Calculated properties

| Crystal | Symmetry | Method | Electron mean free path λ at room temperature (r2SCAN, with any SOC correction) [nm] | Resistivity due to phonon scattering at room temperature, calculated with the r2SCAN functional and any correction for spin-orbit interaction [μΩ-cm] |
|---|---|---|---|---|
| ZrTi3N4 | Pm-3m | phonons alone in r²SCAN, at 300 K | 2.9 | 22.44 |
| LiPd | P-6m2 | phonons alone in r²SCAN, at 300 K | 41.9 | 3.00 |